DFT results

With PBEsol+DMFT, we obtain for MgNb₂ [I4/mmm, tetragonal] a linear specific heat coefficient γ of 9.801 mJ/(mol K²).
With r2SCAN+rVV10, we obtain for AgBa₇Sb₂O₂ [I4/mmm, tetragonal] an E_hull of 41 meV per atom, a cohesive energy Ec of 4.03 eV/atom, a D(EF) of 0.16 per eV per atom, a Sommerfeld parameter γ from the bare DOS at EF of 4.6 mJ/(mol K²), a volumetric mass density of 5.44 g cm⁻³ and a formation energy with SOC of -1.530 eV/atom.
With r2SCAN, we obtain for Rh₅Ti₄Y [P4/mmm, tetragonal] an E_hull of 16 meV per atom, a cohesive energy Ec of 5.82 eV/atom, a D(EF) of 0.79 per eV per atom, a Sommerfeld parameter γ from the bare DOS at EF of 18.6 mJ/(mol K²) and a volumetric mass density of 8.35 g cm⁻³.
With r2SCAN, we obtain for MgRh2Si [P4/mmm] an E_hull of 9 meV per atom, a cohesive energy Ec of 5.11 eV/atom, a D(EF) of 0.38 per eV per atom, a Sommerfeld parameter γ from the bare DOS at EF of 3.56 mJ/(mol K²) and a volumetric mass density of 7.86 g cm⁻³.
Calculations on Pb₂AlZr₅ [I4/mcm, tetragonal] with r2SCAN yield an E_hull of 0.0 meV per atom, a cohesive energy Ec of 5.15 eV/atom, a D(EF) of 0.85 per eV per atom, a Sommerfeld parameter γ from the bare DOS at EF of 16.00 mJ/(mol K²), a volumetric mass density of 8.33 g cm⁻³ and a formation energy with SOC of -0.452 eV/atom.
With r2SCAN, we obtain for Ni₃Sm₂Si₅ [Ibam, orthorhombic] an E_hull of 0.0 meV per atom, a D(EF) of 0.24 per eV per atom, a Sommerfeld parameter γ from the bare DOS at EF of 5.6 mJ/(mol K²) and a volumetric mass density of 6.70 g cm⁻³.
With PBEsol+DMFT, we obtain for Zr4Fe7Ge6 [Im-3m] a linear specific heat coefficient γ of 149.14 mJ/(mol K²).
With r2SCAN, we obtain for Ca2Rh2In [C2/c] an E_hull of 14 meV per atom, a cohesive energy Ec of 4.05 eV/atom, a D(EF) of 0.43 per eV per atom, a Sommerfeld parameter γ from the bare DOS at EF of 5.05 mJ/(mol K²) and a volumetric mass density of 5.99 g cm⁻³.
With r2SCAN+rVV10, we obtain for amorphous Si₀.₅₉Mg₀.₃₃Al₀.₀₈O₁.₆₃ (remark: a learned potential made the glass) a vibrational entropy (300 K) of 1.76 k_B per atom and a zero-point energy of 95.3 meV per atom.
Calculations on AlVHf [P4/nmm, tetragonal] with PBEsol+DMFT yield a linear specific heat coefficient γ of 7.509 mJ/(mol K²).
Calculations on Cs3InCr2Cl9 [P-3m1] with r2SCAN+U+rVV10 yield an E_hull of 34 meV per atom, a D(EF) of 0.10 per eV per atom, a Sommerfeld parameter γ from the bare DOS at EF of 3.3 mJ/(mol K²) and a volumetric mass density of 3.85 g cm⁻³.
With r2SCAN+rVV10, we obtain for In₂GeSe [I-42d, tetragonal] an equilibrium volume at 300 K of 29.39 A^3/atom, a ρ(300 K) of 5.39 g cm⁻³, a bulk modulus K0 in the static approximation of 50 GPa, a bulk modulus (0 K) of 50 GPa, a bulk modulus (300 K) of 49 GPa and a constant-pressure heat capacity at 300 K of 96.0 J/(mol K).
With PBEsol+DMFT, we obtain for Sn₃V₂S₆Se₄ [P3m1, trigonal] (+3% strain along [11-20], no Poisson relaxation) a linear specific heat coefficient γ of 95.00 mJ/(mol K²).
With r2SCAN, we obtain for ZnPd₅As [P4/mmm, tetragonal] an E_hull of 0.0 meV per atom, a cohesive energy Ec of 3.98 eV/atom, a D(EF) of 0.31 per eV per atom, a Sommerfeld parameter γ from the bare DOS at EF of 5.04 mJ/(mol K²) and a volumetric mass density of 10.37 g cm⁻³.
With r2SCAN, we obtain for Sc4W2Zn3C3 [C2/c] an E_hull of 44 meV per atom, a cohesive energy Ec of 5.40 eV/atom, a D(EF) of 0.45 per eV per atom, a Sommerfeld parameter γ from the bare DOS at EF of 12.7 mJ/(mol K²), a volumetric mass density of 7.08 g cm⁻³ and a formation energy with SOC of -0.446 eV/atom.
Calculations on NbHfCa₂Sb₄ [P2/m, monoclinic] with PBEsol+DMFT yield a linear specific heat coefficient γ of 14.216 mJ/(mol K²).